orthorhombic MnMo5Rh6 in Cmmm, #65 by DFT-r2SCAN -> calculated band gap 0.00 eV